monoclinic Lu2ZrO5 (P21/c) / r²SCAN / unit cell volume (64 atoms) 828.8 Å³
open-framework Si (Si24) (Cmcm) / SCAN+rVV10 / unit-cell volume 513.9 Å³ / number of atoms in the cell 24 / volume per atom 21.41 Å³
monoclinic KBaB5O9 (P21/c) / revPBE+D3 / unit cell volume (Z = 4) 803.8 Å³
cubic Os2HfSi (Fm-3m) / r²SCAN / unit cell volume (16 atoms) 237.3 Å³
rhombohedral KCdBr3 (R-3) / r2SCAN+rVV10 / unit cell volume (hexagonal axes, 30 atoms) 987.0 Å³ / volume per atom 32.90 Å³
tetragonal Cr4Re (I4/m) / r²SCAN / unit cell volume (10 atoms) 128.7 Å³ / volume per atom 12.87 Å³
Al2PAs (P3m1) / r²SCAN / volume of the unit cell 86.94 Å³ / number of formula units Z 1
monoclinic Zn4N2ICl (Pc) / GGA-PBE / volume of the unit cell 307.8 Å³ / number of atoms in the cell 16 / volume per atom 19.24 Å³
olivine Mg2GeO4 / GGA-PBEsol / unit-cell volume (Z = 4) 305.6 Å³
monoclinic La4Pd2Sn5 (C2/m) / GGA-PBEsol / volume of the conventional unit cell (22 atoms) 582.6 Å³ / volume per atom 26.48 Å³
tetragonal HfZrGe2O8 (P422) / MACE-MPA-0 (machine-learned potential) / unit cell volume (12 atoms) 126.9 Å³ / volume per atom 10.57 Å³
orthorhombic Cs4Ca2Cl4IBr3 (Amm2) / MACE-MPA-0 (machine-learned potential) / cell volume V 1122 Å³ / number of formula units Z 2